Simulation summary

TlCrO4Br (C2/m); r2SCAN; splitting of the top two valence bands 0.31 eV
CsK2TlBr6 (R3); r2SCAN+rVV10; splitting of the top two valence bands 0.00 eV
In2GeF6 (Fm-3m); r2SCAN; splitting of the top two valence bands 0.00 eV
C6H18Cl2N2O4 (P1); r2SCAN+rVV10; splitting of the top two valence bands 0.08 eV
C6H6BBrO2 (P-1); r2SCAN+rVV10; splitting of the top two valence bands 0.07 eV
Fr2SiB4O9 (C2); r2SCAN; splitting of the top two valence bands 0.40 eV
KLiAgPS4 (I-4); r2SCAN; splitting of the top two valence bands 0.67 eV
Ho2(CO3)3 (I213); r2SCAN; splitting of the top two valence bands 0.00 eV
HfIrZnAl (F-43m); r2SCAN; splitting of the top two valence bands 0.00 eV
Nb2OTe4Cl10 (P-1); r2SCAN+rVV10; splitting of the top two valence bands 0.14 eV
Ba2YNbO6 (I4/m); r2SCAN; splitting of the top two valence bands 0.00 eV
Rb2HgZn2Se4 (C2/m); r2SCAN+rVV10; splitting of the top two valence bands 0.78 eV
TlDyTe2 (R-3m); r2SCAN+rVV10; splitting of the top two valence bands 0.91 eV
C16H13N3O2 (P-1); r2SCAN+rVV10; splitting of the top two valence bands 0.01 eV
Sr3Sc2O6 (I4/mmm); r2SCAN; splitting of the top two valence bands 0.11 eV
AgGaTe2 (I-42d); r2SCAN+rVV10; splitting of the top two valence bands 0.11 eV
BaAg2GeSe2S2 (C2); r2SCAN+rVV10; splitting of the top two valence bands 1.51 eV
K3Y2ScSe6 (C2/m); r2SCAN+rVV10; splitting of the top two valence bands 0.00 eV
TlCaIO6 (P-31c); r2SCAN; splitting of the top two valence bands 0.00 eV
Na2PmYF8 (I-4m2); r2SCAN; splitting of the top two valence bands 0.10 eV
La2NH3 (C2/m); r2SCAN; splitting of the top two valence bands 0.24 eV
CsNaAsH (P3m1); r2SCAN+rVV10; splitting of the top two valence bands 0.00 eV
CaMgGe (Pnma); r2SCAN; splitting of the top two valence bands 0.04 eV
HgCdBr3 (C2/m); r2SCAN+rVV10; splitting of the top two valence bands 0.09 eV